- monoclinic Ir3Cu (C2/m): r2SCAN mean interband ε2 from 800 to 2500 nm 84
- Zr9O2N4 (P-3c1): r2SCAN mean interband ε2 from 800 to 2500 nm 27